{"formula": "Sr2RhPd3In4", "sg": "P-4m2, No. 115", "xc": "r2SCAN meta-GGA", "plasma frequency [eV]": 4.19, "rms Fermi velocity [×10⁵ m/s]": 5.68, "resistivity times mean free path [×10⁻¹⁶ Ω m²]": 17.2, "lowest plasma frequency [eV]": 3.70, "highest plasma frequency [eV]": 4.42, "resistivity times mean free path along best axis [×10⁻¹⁶ Ω m²]": 15.0}
{"formula": "amorphous Al80P20 oxide", "xc": "r2SCAN with HSE06's shift", "remark": "a learned potential made the glass", "calculated Tauc gap [eV]": 6.23, "refractive index at 633 nm": 1.601}
{"formula": "SrZnOTe", "sg": "Pnma, No. 62", "xc": "r2SCAN meta-GGA", "energy above hull [meV/atom]": 47, "cohesive energy [eV/atom]": 3.89, "density [g/cm³]": 5.19, "formation energy with spin-orbit coupling [eV/atom]": -1.787}
{"formula": "CaMn3V4O12", "sg": "C2/m, No. 12", "xc": "r2SCAN+U", "states at the Fermi level per eV per atom of its element (Ca 3d)": 0.005, "states at the Fermi level per eV per atom of its element (Mn 3d)": 0.012, "states at the Fermi level per eV per atom of its element (V 3d)": 0.17, "states at the Fermi level per eV per atom of its element (O 2p)": 0.018}
{"formula": "Rb2PbF2Cl2", "sg": "I4/mmm, No. 139", "xc": "DFT (PBEsol)", "hole mass (harmonic mean over directions) [m_e]": 0.589, "shear modulus (Hill average) [GPa]": 11.50, "Young's modulus (Hill average) [GPa]": 29.93, "elastic constant C11 [GPa]": 65.51, "elastic constant C12 [GPa]": 16.25}
{"formula": "Ba2CuZn", "sg": "R3m, No. 160", "case": "pressurized to 3 GPa", "xc": "r2SCAN meta-GGA", "lowest optical phonon at the zone centre (negative if imaginary) [cm⁻¹]": 47.58}
{"formula": "Tl4HoTm3S8", "sg": "R-3m", "xc": "r2SCAN+rVV10 shifted to the HSE06 gap", "remark": "4f levels left out", "calculated onset above band gap [eV]": 1.48, "onset of direct absorption at 10 per μm [eV]": 3.73, "direct absorption at 589 nm [per μm]": 0.00, "efficiency of an ideal solar cell 0.5 μm thick by direct absorption [%]": 1.1}
{"formula": "MgMo2O5(1 0 0)", "sg": "Cmcm, No. 63", "case": "half a plane of MgMo2O5 termination above MgMo2O5", "xc": "r2SCAN+U", "moment within spheres of topmost atoms (Mo) [μB]": 0.98}
{"formula": "C12H12CuN2O6", "sg": "Cc, No. 9", "xc": "r2SCAN+rVV10", "bulk over shear modulus": 3.12, "longitudinal sound speed [km/s]": 5.02, "transverse sound speed [km/s]": 2.38, "mean sound speed [km/s]": 2.67, "Debye temperature [K]": 373, "minimum lattice thermal conductivity [W/(m K)]": 1.2}
{"formula": "cubic Fe(110) deposited on rhombohedral GeTe(11-20)", "xc": "r2SCAN+rVV10 with HSE06 band edges", "remark": "this method failed a lab check: a barrier's change between two metals on one substrate", "electron barrier [eV]": 0.75}
{"formula": "Zr4NiGe", "sg": "P4/mcc, No. 124", "xc": "r2SCAN meta-GGA", "electrons per atom (filled shells, Ge 4p)": 3.0, "band centre from the Fermi level (filled shells, Ge 4p) [eV]": -2.89}
{"formula": "Nb4P2S21", "sg": "C2", "xc": "HSE06 hybrid DFT", "calculated least direct gap [eV]": 2.17, "calculated band gap with spin-orbit coupling [eV]": 2.17}